Computed values

ZrSi2-type Ge2Hf by r2SCAN => formation energy -0.49 eV per atom